Simulation summary

With DFT-r2SCAN, we obtain for ZrPd12In3 in P4/mmm an E_f of -0.6 eV per atom.